First-principles data

With r²SCAN, we obtain for the ScTi$_2$N (110) surface (space group Cmmm) (top layer half a layer of Sc, then Ti) an E$_{surf}$ of 2.07 J/m^2.

Calculations on the TiNiGa (10-10) surface (space group P-62m) (top layer half a layer of TiNiGa, then Ga) with r²SCAN yield an E$_{surf}$ of 2.26 J/m^2.

Calculations on the CoPt$_2$Ni$_4$ (11-20) surface (space group R3m) (6.5 Å thick) with GGA-PBEsol yield an E$_{surf}$ of 2.34 J/m^2.

With r²SCAN, we obtain for the Li$_2$CuVO$_4$ (110) surface (space group Pmn2$_1$) an E$_{surf}$ of 0.53 J/m^2.

Calculations on the Li$_2$SrGeTe$_4$ (100) surface (space group I-42m) with r²SCAN yield an E$_{surf}$ of 0.30 J/m^2.

Calculations on the Sc$_3$CuZn$_3$Si$_2$ (10-10) surface (space group P-62m) (11.1 Å thick) with r2SCAN+D3(BJ) yield an E$_{surf}$ of 2.06 J/m^2.

With r²SCAN, we obtain for the CaCu5-type YCu$_5$ (21-30) surface (space group P6/mmm) an E$_{surf}$ of 1.60 J/m^2.

With SevenNet-l3i5 (machine-learned potential), we obtain for the CaNiAl (010) surface (space group Pbcm) (7.5 Å thick) an E$_{surf}$ of 1.18 J/m^2.

With PET-OMat-S (machine-learned potential), we obtain for the Ba$_4$Rh$_2$AuZn (11-20) surface (space group P-6m2) (11.3 Å thick) an E$_{surf}$ of 0.39 J/m^2.

Calculations on the (010) surface of Al2VO5 (space group Cmcm) (9.3 Å film) with vdW-DF-cx (remark: doubtful: it includes the strain energy of another functional's geometry) yield an E$_{surf}$ of 1.35 J/m^2.

With r²SCAN, we obtain for the Na$_2$ZnS$_2$ (101) surface (space group Ibam) (top layer Na, then S) an E$_{surf}$ of 0.44 J/m^2.

Calculations on the CaAl$_2$O$_4$ (100) surface (space group Pmmn) with r²SCAN (remark: may be polar) yield an E$_{surf}$ of 1.72 J/m^2.

Calculations on the (20-21) surface of PdBi (space group P63/mmc) with r²SCAN (remark: perhaps lowered by a distortion) yield an E$_{surf}$ of 0.69 J/m^2.

With r²SCAN, we obtain for the ZrCoIn (11-20) surface (space group P-62m) an E$_{surf}$ of 1.80 J/m^2.

With r²SCAN, we obtain for the Ti$_2$NbMo$_2$ (01-15) surface (space group R-3m) an E$_{surf}$ of 2.39 J/m^2.

Calculations on the (001) surface of Ca3MoO6 (space group P21/c) with r²SCAN yield an E$_{surf}$ of 1.04 J/m^2.

With PET-OMat-S (machine-learned potential), we obtain for the TaCrAlC (10-10) surface (space group P6$_3$mc) (7.7 Å thick) an E$_{surf}$ of 2.59 J/m^2.

With GGA-PBEsol, we obtain for the (110) surface of Tl2PbBi (space group P4mm) an E$_{surf}$ of 0.35 J/m^2.

Calculations on the BaAg$_2$GeS$_4$ (001) surface (space group I-42m) with r2SCAN+rVV10 yield an E$_{surf}$ of 0.50 J/m^2.

Calculations on the (100) surface of WRe2Fe2CoP3 (space group Pnma) with r²SCAN yield an E$_{surf}$ of 2.40 J/m^2.

Calculations on the Ti$_3$Rh$_2$Pd (110) surface (space group P4/mmm) (8.2 Å thick) with GGA-PBEsol yield an E$_{surf}$ of 2.07 J/m^2.

With GGA-PBEsol, we obtain for the FeCo$_4$Ga$_5$ (110) surface (space group P4/mmm) (8.0 Å thick) an E$_{surf}$ of 1.71 J/m^2.

With r²SCAN, we obtain for the SrB$_4$S$_7$ (110) surface (space group Pmn2$_1$) (top layer S, then Sr) an E$_{surf}$ of 0.47 J/m^2.

Calculations on the Au$_2$RhIn (001) surface (space group P4/mmm) with r²SCAN yield an E$_{surf}$ of 1.23 J/m^2.

With r2SCAN+U, we obtain for the Y$_2$CuFeO$_6$ (10-1) surface (space group P2$_1$/c) (top layer 2 O, then O) an E$_{surf}$ of 1.52 J/m^2.

With r²SCAN, we obtain for the double perovskite Ba$_2$LuSbO$_6$ (311) surface (remark: may be polar) an E$_{surf}$ of 1.53 J/m^2.

Calculations on the (100) surface of SrCuMnGe2 (space group I-4m2) (6.3 Å film) with r²SCAN (remark: doubtful: it includes the strain energy of another functional's geometry) yield an E$_{surf}$ of 1.24 J/m^2.

With r²SCAN, we obtain for the (01-2) surface of MnNb8Mo3O32 (space group P1) an E$_{surf}$ of 0.50 J/m^2.

With r²SCAN, we obtain for the HgCd$_4$Te$_5$ (310) surface (space group I-4) an E$_{surf}$ of 0.32 J/m^2.

With r²SCAN, we obtain for the PbIn$_{16}$Ge$_7$Te$_{32}$ (100) surface (space group I-4) (remark: perhaps lowered by a distortion) an E$_{surf}$ of 0.26 J/m^2.

With GGA-PBEsol, we obtain for the VGaO$_3$ (010) surface (space group Cmcm) (18.1 Å thick) (remark: not the ground state) an E$_{surf}$ of 0.94 J/m^2.

With HSE, we obtain for the K$_2$TlVSe$_4$ (100) surface (space group I-42m) (7.8 Å thick) an E$_{surf}$ of 0.16 J/m^2.